First-principles data

Q: What does r²SCAN+rVV10 give for a S_Pb^{×} center in PbSnSSe (P21/m, No. 11) (32-atom simulation cell)?
A: The calculated largest E_g near the Fermi energy is 0.566 eV and the calculated occupied-unoccupied gap is 0.000 eV.

Task: estimate the r²SCAN+rVV10 result for Y4AsPTe2 (P2/m, No. 10).
Answer: calculated SOC-corrected band gap 0.00 eV

Task: estimate the DFT-r2SCAN result for Zn2Ge2As3P (C2, No. 5).
Answer: single-crystal elastic constant C11 134 GPa, single-crystal elastic constant C12 51.8 GPa, single-crystal elastic constant C13 34.0 GPa, single-crystal elastic constant C22 117 GPa, single-crystal elastic constant C23 51.8 GPa and single-crystal elastic constant C33 134 GPa

Q: What does DFT-r2SCAN give for Ba2Cu6GaAl (R-3m, No. 166)?
A: The number of electrons in occupied 5p states per Ba atom is 6.0, the Ba 5p-band center vs. E_F (occupied states) is -13.82 eV, the number of electrons in occupied 3d states per Cu atom is 9.8, the Cu 3d-band center vs. E_F (occupied states) is -3.07 eV, the number of electrons in occupied 4s states per Ga atom is 1.5 and the Ga 4s-band center vs. E_F (occupied states) is -6.48 eV.

Q: What does DFT-r2SCAN give for CaCu2 (C2/m)?
A: The resistivity–mean free path product along the worst axis is 21.9 ×10⁻¹⁶ Ω m².

Task: estimate the r²SCAN shifted to the HSE06 gap result for Cs3Sr(AsO4)2 (C2/m).
Answer: real part of the refractive index for E ∥ b at 589 nm 1.71, refractive index (589 nm, 26° from c) 1.73 and refractive index at 589 nm for light polarized at 35° to a 3.51

Task: estimate the DFT-r2SCAN result for CaLa2Cu2Al7 (R-3m, No. 166).
Answer: Ca 3d partial density of states at the Fermi level per eV per Ca atom 0.31, La 5d partial density of states at the Fermi level per eV per La atom 0.76, La 4f partial density of states at the Fermi level per eV per La atom 0.082, Cu 3d partial density of states at the Fermi level per eV per Cu atom 0.067 and Al 3p partial density of states at the Fermi level per eV per Al atom 0.29

Q: What does r²SCAN+rVV10 give for GeV2O7 (P21/c, No. 14)?
A: The atomic volume is 12.1 Å^3/atom.

Task: estimate the DFT-r2SCAN result for Sr2AgAu4Ga3 (P-4m2).
Answer: absorption cross section per unit volume of a small sphere in water from 400 to 700 nm 27 μm²/μm³ and absorption cross section per unit volume of a small sphere in water from 700 to 1350 nm 4.7 μm²/μm³

Task: estimate the DFT-r2SCAN result for CdZn4S5 (P3m1, No. 156).
Answer: vibrational frequency with the highest IR intensity 267 cm⁻¹, absolute infrared intensity of the most intense band 930 km/mol, total IR intensity 2696 km/mol and maximum polar LO phonon wavenumber 348 cm⁻¹
Experiment gives Cd0.2Zn0.8S (alloy) a zone-centre LO phonon of 348 cm⁻¹ (main oscillator of two-mode spectrum, infrared reflection).

Q: What does PBEsol+DMFT at 600 K give for ScTi5N6 (C2/m, No. 12)?
A: The magnetic-ion PDOS normalized to the total DOS at the poorer DMFT gap edge (0 when the gap is absent or determined by a wide band) is 0.00 %.

Q: What does DFT-r2SCAN give for BaSr2Ga2Si2 (Immm, No. 71)?
A: The visible light transmittance of a 10 nm film is 30 %, the hyperbolic bandwidth is 0.35 eV and the mean interband ε″ (800–2500 nm) is 7.8.